Computed values

intermetallic Ti5MoAl2 (space group I4/mmm)
functional: r²SCAN
volume of the conventional unit cell: 262.9 Å³
number of atoms in the cell: 16

intermetallic LaLi6Sc (space group R-3m)
functional: GGA-PBEsol
volume of the conventional unit cell (hexagonal axes): 539.0 Å³
number of atoms in the cell: 24

Ge3PbC4 (space group Pm)
functional: optB88-vdW
volume of the conventional unit cell: 126.7 Å³
number of atoms in the cell: 8

strontium zinc rhenium oxide Sr4ZnRe2O12 (space group R-3m)
functional: r²SCAN
volume of the conventional unit cell (hexagonal axes): 714.8 Å³
number of atoms in the cell: 57

nickel gallium arsenide NiGaAs (space group F-43m)
functional: GGA-PBEsol
volume of the conventional unit cell (Z = 4): 181.8 Å³

intermetallic Ta2Li (space group P2_1/m)
functional: LDA
volume of the conventional unit cell (6 atoms): 101.2 Å³

mercury plutonium tin chloride HgPuSnCl6 (space group P312)
functional: r²SCAN+rVV10
volume of the conventional unit cell: 274.1 Å³
number of atoms in the cell: 9

indium gallium aluminum arsenide In2GaAlAs4 (space group Cm)
functional: GGA-PBE
volume of the conventional unit cell (16 atoms): 423.1 Å³

rubidium tetrachloroplatinate(II) (space group P4/mmm)
functional: r²SCAN+rVV10
volume of the conventional unit cell: 217.9 Å³
number of atoms in the cell: 7
volume per atom: 31.13 Å³

CdHgZnTe3 (space group P3m1)
functional: GGA-PBEsol
volume of the conventional unit cell (6 atoms): 193.1 Å³

MnFeAl4 (space group P4/mmm)
functional: SOGGA
volume of the conventional unit cell: 76.09 Å³
number of formula units Z: 1

ZrZn15Sn16Sb16P16 (space group P1)
functional: r²SCAN+rVV10
volume of the conventional unit cell: 1704 Å³
number of formula units Z: 1

YCd4O(BO3)3 (space group Cm)
functional: GGA-PBE
volume of the conventional unit cell (Z = 2): 442.8 Å³

BaAs2B2O7 (space group R32)
functional: GGA-PBEsol
volume of the conventional unit cell (hexagonal axes): 458.9 Å³
number of formula units Z: 3
volume per atom: 12.75 Å³

potassium silver iodide K5AgI4 (space group I4/mmm)
functional: r²SCAN
volume of the conventional unit cell (Z = 2): 883.8 Å³
volume per atom: 44.19 Å³

BiGa(BO3)2 (space group R-3c)
functional: r²SCAN
volume of the conventional unit cell (hexagonal axes): 637.8 Å³
number of atoms in the cell: 60

SnSi2CGe2 (space group Imm2)
functional: PET-OMAD-S (machine-learned potential)
volume of the conventional unit cell (12 atoms): 227.3 Å³

intermetallic Fe4Zn (space group I4/m)
functional: r²SCAN
volume of the conventional unit cell: 121.4 Å³
number of formula units Z: 2

titanium niobium vanadium oxide TiNb6V4O14 (space group C2/c)
functional: r²SCAN+U
volume of the conventional unit cell: 1118 Å³
number of atoms in the cell: 100

CsLa5Te8 (space group C2/m)
functional: r²SCAN+rVV10
volume of the conventional unit cell: 1182 Å³
number of formula units Z: 2
volume per atom: 42.20 Å³

cobalt disulphide (space group Pa-3)
functional: HSE06+D3
volume of the conventional unit cell: 167.8 Å³
number of atoms in the cell: 12

BaAc2GeSe2 (space group Pmma)
functional: r²SCAN+rVV10
volume of the conventional unit cell: 815.8 Å³
number of atoms in the cell: 24
volume per atom: 33.99 Å³

titanium manganese indium antimonide Ti3Mn3InSb (space group Amm2)
functional: PET-OMat-S (machine-learned potential)
volume of the conventional unit cell: 265.0 Å³
number of atoms in the cell: 16

wurtzite MgSe (space group P63mc)
functional: PET-OMat-S (machine-learned potential)
volume of the conventional unit cell (4 atoms): 107.8 Å³